compound, symmetry, method, result
MnO2 (manganese(IV) oxide), #60, r²SCAN+U, cell volume V 109.4 Å³; number of atoms in the cell 12
TaNb2Mo5, #139, r²SCAN+SOC, unit-cell volume (Z = 2) 262.5 Å³